Q: What does PBEsol give for Ba1 F6 Mn1 Zn1 (No. 149)?
A: The average electron effective mass is 0.53 m0.